Compound  Space group  System  Functional  Remark  Result  measured
GdSI  -  Cl substituting for S in a sheet, 1 in 12  DFT (PBEsol)  doubtful  electron work function 4.6 eV  -
Li2O2  C2/m  Li vacancy  r²SCAN with HSE06 band edges  further charges may be stable  ZPL position for electron capture by a center of charge 0 2.85 eV; structural relaxation energy after a defect of charge 0 captures an electron 1.32 eV; average phonon energy ⟨ħω⟩ for electron trapping at a defect of charge 0 100 meV; lower limit of the Huang-Rhys parameter for electron capture at q = 0 13.3; classical ΔEb for nonradiative electron capture at charge 0 0.44 eV; luminescence peak if a centre of charge 0 captures an electron radiatively 1.52 eV  -
Ca₂CrNbO₆  P2₁/c  at 600 K  r²SCAN+U  -  median mean free path of heat-carrying phonons 21 nm; median heat-carrier speed 3.9 km s⁻¹; median lifetime of heat-carrying phonons 4.0 ps  -
LaZnPO  P4/nmm  -  r²SCAN's bands fitted to HSE06's (with spin-orbit coupling)  -  Eg used (HSE06+SOC) 1.37 eV  -
SrPt₃Tl₂  P6/mmm  -  optB88-vdW  -  cell volume per atom 22 Å3/atom  -
ZnRuSbO₆  P4₂nm  -  r2SCAN meta-GGA  -  elastic modulus c11 233 GPa; elastic modulus c12 182 GPa; elastic modulus c13 146 GPa; elastic modulus c33 413 GPa; elastic modulus c44 89.9 GPa; elastic modulus c66 177 GPa  -
VAu  P4/nmm  -  DFT-LDA  doubtful  B0 206 GPa  -
Cs2LiPa2Se6  C2/m  -  r²SCAN+rVV10  -  NV (300 K) 9.1e+20 cm⁻³; energy separation to the next valence band of the same spin 1.64 eV; separation of the valence-band edges of the two spin channels 1.68 eV  -
CsMnBr3  P63/mmc  -  r²SCAN+U+rVV10  -  convex hull distance ΔE_hull 0.0 meV atom⁻¹; calculated density 4.45 g/cm3  density 4.34 g/cm³ (CsNiCl3 type, X-ray density)
Y₅AgZn₄  P4/mmm  -  r2SCAN meta-GGA  -  σ_abs/V for a small spherical nanoparticle in water at λ = 400–700 nm 18 μm²/μm³; σ_abs/V for a small spherical nanoparticle in water at λ = 700–1350 nm 7.3 μm²/μm³  -
Cs₃Ca₄F₁₂  Im-3m  -  HSE06 hybrid DFT  -  computed energy gap 0.0 eV  -
K3Cd2SbO6  C2/m  Dy on Cd's site, in the growth that favours it most  r²SCAN with HSE06 band edges  -  defect formation enthalpy with the Fermi energy at midgap -0.45 eV  -
CaGe5Br12  C2/m  -  r²SCAN+rVV10 shifted to the HSE06 gap  -  RI (λ = 589 nm, ⊥ ab plane) 2.39; refractive index n along [010] at λ = 589 nm 2.50; index of refraction for a-polarized light (589 nm) 2.50  -
CdAlBiTe  R3m  neutral cadmium-site vacancy, Cd-rich  r²SCAN+rVV10  -  unrelaxed formation energy E_f 2.34 eV; ΔM_tot 0.0 Bohr magnetons  -
Ti₆NiCu  I4/mmm  -  r2SCAN meta-GGA  -  partial DOS of Ti 3d states at EF per eV and Ti atom 0.76; partial DOS of Ni 3d states at EF per eV and Ni atom 0.46; partial DOS of Cu 3d states at EF per eV and Cu atom 0.066  -
Ca₂AgSn₈  P4/mmm  -  r2SCAN meta-GGA  -  Ag 4d orbital occupancy per atom 9.8; band center ε_4d − EF of occupied Ag states -5.53 eV; Sn 5s orbital occupancy per atom 1.7; band center ε_5s − EF of occupied Sn states -6.89 eV; Sn 5p orbital occupancy per atom 2.7; band center ε_5p − EF of occupied Sn states -2.96 eV  -
ScAgCuIn  F-43m  -  r2SCAN meta-GGA  -  cell volume per atom 18 Å3/atom  -
Sc₃Al₂N₅  R-3m  +1% biaxial strain in the (0001) plane  r2SCAN meta-GGA  -  cell volume per atom 10 Å3/atom  -
Sr₇Ca₃  C2/m  -  r2SCAN meta-GGA  -  ΔEf 0.0 eV per atom  -
Cu₂InAlS₂Se₂  P1  at 3 GPa  r2SCAN meta-GGA  -  electron effective mass m* 0.16 m_e  -
VPd₆Au₂  C2/m  -  PBEsol+DMFT  -  largest lasting magnetic moment of any d shell in the paramagnetic regime 1.654 Bohr magnetons; maximum short-time (τ = 0) d-shell moment 2.403 Bohr magnetons; quasiparticle mass enhancement 1/Z 2.000  -
TiCrPt₆  P4/mmm  -  r²SCAN + spin-orbit coupling  -  Cr orbital magnetic moment (spin quantization axis along c) 0.057 Bohr magnetons  -
(110) PdSn₃ surface  Cmce  terminated by 2 Sn, with Pd beneath  r2SCAN meta-GGA  -  electron work function 4.3 eV  -
In₃Ta₃O₆(BO₃)₂  P-62m  -  r2SCAN meta-GGA  -  E(VB) − E(VB−1) 0.41 eV  -